DFT results

When AlGaTa2 (space group Cmcm) is calculated with DFT (r2SCAN), the real part of the relative permittivity at 633 nm is 4.1 and the ε_2 at 633 nm is 24.